Computed values

Compound & Symmetry & Functional & Remark & Result \\
\hline
ullmannite-type BiIrSe & - & r²SCAN+SOC & The undoped crystal's own electrons and holes change the coefficient by 10 μV/K or more up to 10¹⁸ per cm³ at 600 K and up to 10¹⁹ at 900 K, and the second set's often at heavier doping and lower temperature too. Those values hang on the gap, and on giving electrons and holes the same relaxation time. r2SCAN usually makes a gap too narrow. HSE06 gives these bands a gap of 1.00 eV & equilibrium electron-hole pair density of the undoped crystal at 300 K 1.4e+14 per cm³; equilibrium electron-hole pair density of the undoped crystal at 600 K 2.3e+17 per cm³; equilibrium electron-hole pair density of the undoped crystal at 900 K 4.3e+18 per cm³ \\
diindium pentatelluride (In$_2$Te$_5$) & I4/m & HSE06+SOC & - & equilibrium electron-hole pair density of the undoped crystal at 900 K 2.4e+16 per cm³ \\
AgGa$_3$As$_2$Se$_2$ & P$\bar{4}$m2 & HSE06+SOC & - & equilibrium electron-hole pair density of the undoped crystal at 600 K 2e+15 per cm³; equilibrium electron-hole pair density of the undoped crystal at 900 K 8.1e+16 per cm³ \\
Sb2O5 & C2/c & r²SCAN+SOC & The undoped crystal's own electrons and holes change the coefficient by 10 μV/K or more up to 10¹⁸ per cm³ at 900 K, and the second set's often at heavier doping and lower temperature too. Those values hang on the gap, and on giving electrons and holes the same relaxation time. r2SCAN usually makes a gap too narrow. HSE06 gives these bands a gap of 2.34 eV & equilibrium electron-hole pair density of the undoped crystal at 900 K 4.1e+16 per cm³ \\
WMoSe$_4$ & P$\bar{6}$m2 & HSE06+SOC & - & equilibrium electron-hole pair density of the undoped crystal at 600 K 4.7e+14 per cm³; equilibrium electron-hole pair density of the undoped crystal at 900 K 6.2e+16 per cm³ \\
BaAu2 & P6/mmm & HSE06+SOC & - & equilibrium electron-hole pair density of the undoped crystal at 300 K 2e+21 per cm³; equilibrium electron-hole pair density of the undoped crystal at 600 K 2e+21 per cm³; equilibrium electron-hole pair density of the undoped crystal at 900 K 2e+21 per cm³ \\
YBiSe$_3$ & P2$_1$/m & HSE06+SOC & - & equilibrium electron-hole pair density of the undoped crystal at 600 K 2e+15 per cm³; equilibrium electron-hole pair density of the undoped crystal at 900 K 1.2e+17 per cm³ \\
orthorhombic silicon diarsenide & - & HSE06+SOC & - & equilibrium electron-hole pair density of the undoped crystal at 900 K 8.9e+15 per cm³ \\